Calculated properties

compound; space group; case; functional; remark; result; lab value
amorphous Hf54Al46 oxide; -; -; r2SCAN+rVV10; a learned potential made the glass; "vibrational entropy (300 K) 2.09 k_B per atom; ZPE 77.3 meV per atom"; -
La6GaTe5; C2/m, No. 12; -; r2SCAN+rVV10; -; "ΔE_hull 0.0 meV per atom; energy of cohesion 5.09 eV/atom; N(EF) 0.50 per eV per atom; Sommerfeld constant without mass enhancement 14.0 mJ/(mol K²); D_calc 6.36 g cm⁻³; formation enthalpy with spin-orbit coupling -1.676 eV/atom"; -
La6Sb3As2P; C2/m; -; r2SCAN+rVV10; -; "ΔE_hull 22 meV per atom; energy of cohesion 5.27 eV/atom; N(EF) 0.07 per eV per atom; Sommerfeld constant without mass enhancement 1.9 mJ/(mol K²); D_calc 6.02 g cm⁻³; formation enthalpy with spin-orbit coupling -1.657 eV/atom"; -
CaCu5-type SrCu5; -; -; DFT-r2SCAN; -; "S_vib(50 K) 22.8 J/(mol K); S_vib(100 K) 78.0 J/(mol K); S_vib(200 K) 163.8 J/(mol K); S_vib(298 K) 219.6 J/(mol K); S_vib(600 K) 322.2 J/(mol K); S_vib(1000 K) 397.8 J/(mol K)"; -
Ba2Sr5Ca2; C2/m, No. 12; -; DFT-r2SCAN; -; "ΔE_hull 61 meV per atom; energy of cohesion 1.86 eV/atom; N(EF) 0.96 per eV per atom; Sommerfeld constant without mass enhancement 20.43 mJ/(mol K²); D_calc 2.59 g cm⁻³"; -
Cu2Ni2InSb; Imm2; 1 + 1 superlattice; PBEsol+DMFT; -; γel 11.178 mJ/(mol K²); -
Sc3RhPd2Ga3; P-62m, No. 189; -; PBEsol+DMFT; -; γel 17.586 mJ/(mol K²); -
Sr2NiPtO6; C2/m, No. 12; -; r2SCAN+U; -; "ΔE_hull 42 meV per atom; N(EF) 0.36 per eV per atom; Sommerfeld constant without mass enhancement 8.5 mJ/(mol K²); D_calc 7.12 g cm⁻³; formation enthalpy with spin-orbit coupling -1.818 eV/atom"; -
NbIr2; Fd-3m; -; PBEsol+DMFT; -; γel 8.634 mJ/(mol K²); -
CsCaP3O9; Pnma; -; DFT-r2SCAN; -; "heat capacity Cv at 50 K 62 J/(mol K); heat capacity Cv at 100 K 112 J/(mol K); heat capacity Cv at 200 K 183 J/(mol K); heat capacity Cv at 298 K 230 J/(mol K); heat capacity Cv at 600 K 300 J/(mol K); heat capacity Cv at 1000 K 328 J/(mol K)"; -
tetragonal LiYF4; -; -; DFT-r2SCAN; -; "heat capacity Cv at 50 K 16.8 J/(mol K); heat capacity Cv at 100 K 52.2 J/(mol K); heat capacity Cv at 200 K 103.8 J/(mol K); heat capacity Cv at 298 K 124.8 J/(mol K); heat capacity Cv at 600 K 142.8 J/(mol K); heat capacity Cv at 1000 K 147.0 J/(mol K)"; heat capacity 136 J/(mol K) (scheelite, 300 K)
Ni2Rh4Zn; C2/m, No. 12; -; DFT-r2SCAN; -; "ΔE_hull 56 meV per atom; energy of cohesion 4.72 eV/atom; N(EF) 0.97 per eV per atom; Sommerfeld constant without mass enhancement 16.03 mJ/(mol K²); D_calc 10.93 g cm⁻³"; -
C5H12ClNO2; P21, No. 4; -; r2SCAN+rVV10; -; "S_vib(50 K) 29 J/(mol K); S_vib(100 K) 78 J/(mol K); S_vib(200 K) 158 J/(mol K); S_vib(298 K) 225 J/(mol K); S_vib(600 K) 393 J/(mol K); S_vib(1000 K) 569 J/(mol K)"; -
ZrTaGa2; Pnma; -; DFT-r2SCAN; -; "ΔE_hull 94 meV per atom; energy of cohesion 5.30 eV/atom; N(EF) 0.41 per eV per atom; Sommerfeld constant without mass enhancement 3.84 mJ/(mol K²); D_calc 9.62 g cm⁻³; formation enthalpy with spin-orbit coupling -0.468 eV/atom"; -
SrMgPd; P4/nmm, No. 129; -; DFT-r2SCAN; -; "ΔE_hull 8 meV per atom; energy of cohesion 3.06 eV/atom; N(EF) 0.36 per eV per atom; Sommerfeld constant without mass enhancement 2.52 mJ/(mol K²); D_calc 4.72 g cm⁻³"; -
FeCoSi2; C2/m; -; PBEsol+DMFT; -; γel 14.808 mJ/(mol K²); -
Ce2CuMnS5; Cmc21, No. 36; -; DFT-r2SCAN; -; "ΔE_hull 36 meV per atom; energy of cohesion 4.96 eV/atom; N(EF) 0.91 per eV per atom; Sommerfeld constant without mass enhancement 19.35 mJ/(mol K²); D_calc 5.17 g cm⁻³"; -
HfZrTi2As2; I4mm, No. 107; -; PBEsol+DMFT; -; γel 8.106 mJ/(mol K²); -
A15 Mo3Sn; -; -; PBEsol+DMFT; -; γel 6.404 mJ/(mol K²); -
CrSnIrO6; P42nm, No. 102; -; r2SCAN+U; -; "S_vib(50 K) 5.4 J/(mol K); S_vib(100 K) 27.9 J/(mol K); S_vib(200 K) 86.4 J/(mol K); S_vib(298 K) 143.1 J/(mol K); S_vib(600 K) 272.7 J/(mol K); S_vib(1000 K) 380.7 J/(mol K)"; -
MnRu6Ga5; Cmmm, No. 65; -; DFT-r2SCAN; -; "ΔE_hull 0.0 meV per atom; energy of cohesion 4.94 eV/atom; N(EF) 0.74 per eV per atom; Sommerfeld constant without mass enhancement 20.9 mJ/(mol K²); D_calc 10.42 g cm⁻³"; -
Sc2Pt2Zn3; C2/m, No. 12; -; DFT-r2SCAN; -; "ΔE_hull 32 meV per atom; energy of cohesion 4.25 eV/atom; N(EF) 0.49 per eV per atom; Sommerfeld constant without mass enhancement 8.12 mJ/(mol K²); D_calc 9.51 g cm⁻³; formation enthalpy with spin-orbit coupling -0.839 eV/atom"; -
La2Ni2InAl; Cm, No. 8; -; DFT-r2SCAN; -; "ΔE_hull 17 meV per atom; energy of cohesion 4.40 eV/atom; N(EF) 0.49 per eV per atom; Sommerfeld constant without mass enhancement 6.96 mJ/(mol K²); D_calc 6.80 g cm⁻³"; -
Ti4Ir2Co; R-3m; -; PBEsol+DMFT; -; γel 21.651 mJ/(mol K²); -